First-principles data

## ZnBaSbP [P4/nmm, #129]
r²SCAN+rVV10 results
net spin moment: 0.00 μB per atom